DFT-HSE06 predicts that the (11-20) surface of iron aluminum fluoride FeAlF6 [#148] (outermost layer F, subsurface F, F and FeAl, from the bulk band edges) has a VBM depth below vacuum of 12.92 eV.
DFT-HSE06 gives the (101) surface of copper gallium aluminum telluride Cu2GaAlTe4 [#121] (outermost layer Ga, subsurface Te, from the bulk band edges) a VBM depth below vacuum of 5.18 eV.
DFT-HSE06 gives C9H11ClCuN6(100) [#31] (outermost layer H, subsurface H, CN, 2 C, 2 H, N and CuC3N2H3Cl, from the bulk band edges) a VBM depth below vacuum of 3.35 eV.
r2SCAN+rVV10 predicts that Ga4SnSb2Se(102) [#121] has a VBM depth below vacuum of 4.83 eV.
DFT-HSE06 predicts that the (001) surface of alpha-Zn3(PO4)2 [C2/c] (ending in ZnO over O, from the bulk band edges) has a VBM depth below vacuum of 9.33 eV.
SCAN+rVV10 gives the (100) surface of gallium arsenide GaAs [#136] (film 13.8 angstroms in thickness) a VBM depth below vacuum of 5.21 eV. As measured, GaAs (F-43m) has a surface ionisation energy of 5.66 eV (single crystal, (100) face, S-passivated surface, not clean, UPS).
r2SCAN+rVV10 gives the (100) surface of MgZn2Se3 [Cmc21] a VBM depth below vacuum of 6.41 eV.
DFT-HSE06 gives orthorhombic BaNb2O6(001) [#20] (outermost layer 3 O, subsurface 2 Nb, from the bulk band edges) a VBM depth below vacuum of 7.76 eV.
DFT-r2SCAN predicts that the (010) surface of magnesium mercury sulfide Mg2HgS3 [#43] has a VBM depth below vacuum of 6.53 eV.
DFT-HSE06 gives the (110) surface of manganese aluminum silicide MnAlSi [#107] (outermost layer MnAlSi, subsurface MnAlSi, from the bulk band edges) a VBM depth below vacuum of 4.88 eV.
DFT-HSE06 gives the (10-10) surface of Cd2ZnS3 [P63mc] (3.5 Å film) a VBM depth below vacuum of 6.32 eV.
r2SCAN+rVV10 predicts that the (201) surface of orthorhombic Bi2Se3 [Pnma] (ending in Se over Bi, from the bulk band edges) has a VBM depth below vacuum of 5.45 eV.